Computed values

| crystal | symmetry | system | theory | result |
|---|---|---|---|---|
| BaPt3GeSi | Cmcm | - | r2SCAN meta-GGA | barium electric field gradient (Vzz) 3.84 ×10²¹ V/m²; Ba-site field-gradient asymmetry parameter 0.41; magnitude of CQ(Ba) 21.9 MHz; Ba NQR frequency ν_NQR (highest line) 11.3 MHz; germanium electric field gradient (Vzz) 7.90 ×10²¹ V/m² |
| TaMoNi6 | Pmm2 | - | r2SCAN meta-GGA | N(EF) 0.66 per eV per atom |
| AgGe2Te4 | P-42m | - | r²SCAN+rVV10 | Ag 4d PDOS at EF (states/eV/Ag atom) 0.070; Ge 4s PDOS at EF (states/eV/Ge atom) 0.28; Ge 4p PDOS at EF (states/eV/Ge atom) 0.16; Te 5s PDOS at EF (states/eV/Te atom) 0.026; Te 5p PDOS at EF (states/eV/Te atom) 0.44 |
| AgLaOS(001) grown on In2Si2O7(110) | - | - | r²SCAN+rVV10 with HSE06 band edges | valence band offset (film relative to the substrate) 3.11 eV; conduction band offset (film relative to the substrate) 0.72 eV |
| matlockite-type calcium fluorobromide | - | gap: HSE06, wavelength: 589, thickness: 500 | r²SCAN with independent particles and HSE06's gap, where absorption reaches 1 per μm | photon energy at which the absorption coefficient reaches 1 μm⁻¹ 6.78 eV |
| ordered W0.5Mo0.5TeSe | P-3m1 | - | r²SCAN+rVV10 | bulk modulus divided by modulus of rigidity 1.35; longitudinal wave speed cL 3.30 km s⁻¹; speed of sound (transverse waves) 2.02 km s⁻¹; mean acoustic wave velocity 2.23 km s⁻¹; TD 233 K; minimum lattice thermal conductivity 0.50 W m⁻¹ K⁻¹ |
| YHfZn17 | R3m | - | r2SCAN meta-GGA | N(EF) 0.18 per eV per atom |
| Ca6MgZn | I4/mmm | - | r2SCAN meta-GGA | shear modulus 14.0 GPa; Young's modulus (Y) 34.7 GPa; Poisson ratio (ν) 0.24; ρ 1.94 g cm⁻³; K 21.9 GPa; universal anisotropy index A^U 0.84 |